Simulation summary

r2SCAN meta-GGA run on CaAuAs (P-6m2), +1.2% uniaxial strain along [1-100] finished: electronic DOS in a window of about ±0.2 eV centered on the Fermi energy = 0.231 states/eV per atom, mean Fermi velocity ⟨v_F⟩ = 4.307 10⁵ m/s, E(ε) − E(0) = 0.900 meV/atom, tension-positive uniaxial stress = 1.061 GPa
HSE06 hybrid DFT run on trigonal Cr3Co4Ge2 (P-3m1) (remark: doubtful: the cell isn't fully relaxed) finished: enthalpy of formation = 0.19 eV/atom